With DFT-PBEsol, we obtain for tetragonal La2PdGe2 (space group I41/amd) a magnetic moment of 0.00 μB/formula unit. With PBE+U, we obtain for orthorhombic Ag2CdFeF7 (space group Imma) a net moment per formula unit of 0.00 μB. Calculations on tetragonal FePd2Ag (space group P4/mmm) with DFT (LDA) (remark: other calculations of this phase find no net moment) yield a total spin moment of 3.43 μB per formula unit. With r2SCAN+U+rVV10, we obtain for trigonal MnHfCl6 (space group P-31c) (remark: the magnetic order is undecided) a net magnetic moment of 0.00 μB per formula unit. Calculations on LaHf2N3 (space group P63mc) with DFT-r2SCAN yield a M_tot per f.u. of 0.00 Bohr magnetons. Calculations on monoclinic Cu4Fe2SiGeS8 (space group Pm) with HISS (remark: another spin order may be lower) yield a net moment per formula unit of 8.0 μB. With DFT-PBE, we obtain for monoclinic Ag2MnTeO6 (space group P21/c) a magnetic moment of 0.00 μB per formula unit. Calculations on monoclinic NaTaN2 (space group P2/c) with DFT-r2SCAN yield a net magnetic moment of 0.00 μB per formula unit. With r2SCAN+U, we obtain for monoclinic CoMn(TeO3)2 (space group Cm) a M_tot per f.u. of 0.00 Bohr magnetons. With DFT-HSE06, we obtain for orthorhombic K2NaInP2 (space group Ibam) a magnetic moment per formula unit of 0.00 μB. With r2SCAN+U+rVV10, we obtain for Li5V2Mo3O10 (space group C2/m) (remark: the magnetic order is undecided) a net magnetic moment of 1.0 μB/formula unit. With MS-B86bl, we obtain for tetragonal Pt2Ni (space group I41/amd) a total magnetic moment per formula unit of 1.47 μB.